First-principles data

* Sc₂Rh₅BeB₂ (space group P4/mbm): DFT-r2SCAN product of resistivity and electron mean free path along the least favourable axis 21.1 ×10⁻¹⁶ Ω m²
* Au₂ZnSn (space group Pmmn): DFT-r2SCAN product of resistivity and electron mean free path along the least favourable axis 13.7 ×10⁻¹⁶ Ω m²
* W4Al11 (space group P-1): DFT-r2SCAN product of resistivity and electron mean free path along the least favourable axis 52.0 ×10⁻¹⁶ Ω m²
* V4C2AsS (space group P-6m2): DFT-r2SCAN product of resistivity and electron mean free path along the least favourable axis 15.3 ×10⁻¹⁶ Ω m²
* Li₆Ir₂Ga (space group R3̄m): DFT-r2SCAN product of resistivity and electron mean free path along the least favourable axis 32.0 ×10⁻¹⁶ Ω m²
* NpRu₂RhB₂ (space group Cmmm): DFT-r2SCAN product of resistivity and electron mean free path along the least favourable axis 20.9 ×10⁻¹⁶ Ω m², current spin polarisation P -25 %
* Nb2Te3 (space group P21/m): DFT-r2SCAN product of resistivity and electron mean free path along the least favourable axis 96.0 ×10⁻¹⁶ Ω m²
* Mg₄Ag₂Al (space group R3̄m): DFT-r2SCAN product of resistivity and electron mean free path along the least favourable axis 13.4 ×10⁻¹⁶ Ω m²